Calculated properties

Compound	Space group	Theory	Eg^dir − Eg (DD-r2SCANH) [eV]
LaBO3	Pnma	DD-r2SCANH with spin-orbit coupling	0.01
triclinic TaMoTcTe6	P1	DD-r2SCANH with spin-orbit coupling	0.00
orthorhombic ThSeS	Pnma	DD-r2SCANH with spin-orbit coupling	0.00
NaCaAs	F-43m	DD-r2SCANH with spin-orbit coupling	0.03
β-calcium tetraborate	-	DD-r2SCANH	0.34
monoclinic K2Ge3O7	C2/c	DD-r2SCANH with spin-orbit coupling	0.09
rhombohedral Li4Pb2Si3O12	R-3c	DD-r2SCANH with spin-orbit coupling	0.00
monoclinic KNaCdO2	C2/c	DD-r2SCANH with spin-orbit coupling	0.00
rhombohedral potassium nitrate (KNO3)	R3m	DD-r2SCANH	0.00
tetragonal LuBiO4	I-4m2	DD-r2SCANH with spin-orbit coupling	0.39
orthorhombic HgBrF	Pmmn	DD-r2SCANH with spin-orbit coupling	0.18
β-lithium orthovanadate	-	DD-r2SCANH	0.07
K4GeSi2Te6	C2	DD-r2SCANH with spin-orbit coupling	0.11
TeO2	P41212	DD-r2SCANH with spin-orbit coupling	0.12
orthorhombic Na3AuO2	Ibam	DD-r2SCANH with spin-orbit coupling	0.15
YAlTe3	R3m	DD-r2SCANH with spin-orbit coupling	0.11
tetragonal SiS2	I-42d	DD-r2SCANH	0.14
K2BrCl5	R-3m	DD-r2SCANH with spin-orbit coupling	0.27
cubic double perovskite barium magnesium tungstate	-	DD-r2SCANH with spin-orbit coupling	0.06
ilmenite-type zinc metatitanate	-	DD-r2SCANH with spin-orbit coupling	0.02
monoclinic NbMoO5(OH)	P21	DD-r2SCANH with spin-orbit coupling	0.12
cubic rubidium telluride	-	DD-r2SCANH with spin-orbit coupling	0.21
trigonal LiLuO2	P3m1	DD-r2SCANH with spin-orbit coupling	0.00
KHCl2	Pnnm	DD-r2SCANH	0.00